Task: estimate the r2SCAN meta-GGA result for Na2SiSe3 [Cc].
Answer: total magnetic moment per formula unit 0.00 μB

Task: estimate the r2SCAN meta-GGA result for CeSi2 [I41/amd].
Answer: total spin moment 0.91 μB per formula unit